Rb2LiAlCl6 (space group Fm-3m) | r²SCAN+rVV10 | electron band mass: 0.57 m_e
Zr3Ni4Bi2Sb2 (space group I-42m), conduction electrons | r²SCAN + SOC (remark: The undoped crystal's own electrons and holes change the coefficient by 10 μV/K or more up to 10¹⁸ per cm³ at 600 K and up to 10¹⁹ at 900 K, and the second set's often at heavier doping and lower temperature too. Those values hang on the gap, and on giving electrons and holes the same relaxation time. HSE06 gives these bands a gap of 0.59 eV) | max. power factor/τ (Seebeck magnitude ≥ 100 μV/K, T = 300 K): 13 ×10¹⁰ W/(m K² s)